First-principles data

We ran DFT (r2SCAN) on cementite-type triiron boride (300 K) and found that its median mean free path Λ of thermal energy carriers is 30 nm, its median v$_{g}$ of heat-carrying phonons is 3.4 km s⁻¹ and its κ-weighted median phonon relaxation time is 8.9 ps.